Formula & Symmetry & Method & D(EF) with spin-orbit interaction [per eV per atom] & E_coh with spin-orbit coupling [eV atom⁻¹] \\
\hline
WPt5Zn4 & P4/mmm & r2SCAN & 0.28 & 4.43 \\